First-principles data

We ran r²SCAN on Ac₂Zn₆Si₃ (P6̄2m) and found that its convex hull distance ΔE_hull is 12 meV atom⁻¹, its cohesive energy is 3.12 eV/atom, its DOS at the Fermi level is 0.10 per eV per atom, its unrenormalized Sommerfeld coefficient γ0 is 2.5 mJ/(mol K²), its density ρ is 7.14 g/cc and its formation energy with SOC is -0.404 eV/atom.
When SrHf₄Se₈ (R3̄m) is calculated with r²SCAN+rVV10, the convex hull distance ΔE_hull is 8 meV atom⁻¹, the cohesive energy is 5.51 eV/atom, the DOS at the Fermi level is 0.32 per eV per atom, the unrenormalized Sommerfeld coefficient γ0 is 9.6 mJ/(mol K²), the density ρ is 6.74 g/cc and the formation energy with SOC is -1.637 eV/atom.
When NiRh₄Ir (C2/c) is calculated with r²SCAN, the convex hull distance ΔE_hull is 46 meV atom⁻¹, the cohesive energy is 5.56 eV/atom, the DOS at the Fermi level is 1.22 per eV per atom, the unrenormalized Sommerfeld coefficient γ0 is 17.28 mJ/(mol K²), the density ρ is 13.65 g/cc and the formation energy with SOC is 0.024 eV/atom.
We ran r²SCAN on BiCrS2 (R-3m) and found that its convex hull distance ΔE_hull is 0.0 meV atom⁻¹, its cohesive energy is 3.68 eV/atom, its DOS at the Fermi level is 0.13 per eV per atom, its unrenormalized Sommerfeld coefficient γ0 is 1.20 mJ/(mol K²), its density ρ is 6.16 g/cc and its formation energy with SOC is -0.740 eV/atom.
When Mg8Ag2In (Imm2) is calculated with r²SCAN, the convex hull distance ΔE_hull is 34 meV atom⁻¹, the cohesive energy is 2.08 eV/atom, the DOS at the Fermi level is 0.30 per eV per atom, the unrenormalized Sommerfeld coefficient γ0 is 7.9 mJ/(mol K²) and the density ρ is 3.76 g/cc.
When Y5MgZn4 (P4/mmm) is calculated with r²SCAN, the convex hull distance ΔE_hull is 0.0 meV atom⁻¹, the cohesive energy is 3.15 eV/atom, the DOS at the Fermi level is 0.97 per eV per atom, the unrenormalized Sommerfeld coefficient γ0 is 22.8 mJ/(mol K²) and the density ρ is 5.13 g/cc.
When Ti8WBi2 (C2/m) is calculated with r²SCAN, the convex hull distance ΔE_hull is 98 meV atom⁻¹, the cohesive energy is 4.60 eV/atom, the DOS at the Fermi level is 0.49 per eV per atom, the unrenormalized Sommerfeld coefficient γ0 is 12.8 mJ/(mol K²), the density ρ is 7.93 g/cc and the formation energy with SOC is -0.021 eV/atom.
We ran r²SCAN on Sc₈C₃NS₄ (R3̄m) and found that its convex hull distance ΔE_hull is 1 meV atom⁻¹, its cohesive energy is 6.19 eV/atom, its DOS at the Fermi level is 0.15 per eV per atom, its unrenormalized Sommerfeld coefficient γ0 is 5.4 mJ/(mol K²) and its density ρ is 3.73 g/cc.